Q: What does r2SCAN+rVV10 give for Li2HfBr6 (P-31m, trigonal)?
A: The cell volume is 238.0 Å³ and the number of formula units Z is 1.

Q: What does PET-OMat-S (machine-learned potential) give for ordered MgGeP0.5Sb0.5As (C2, monoclinic)?
A: The cell volume is 420.7 Å³ and the number of atoms in the cell is 16.